- Ni5PSi2Sr (space group Cmcm): r2SCAN meta-GGA unit cell volume (36 atoms) 496.1 Å³, volume per atom 13.78 Å³